compound; symmetry; theory; cell volume V (Z = 2) [Å³]
VPt2; I4/mmm; PET-MAD-S 1.6 (machine-learned potential); 88.20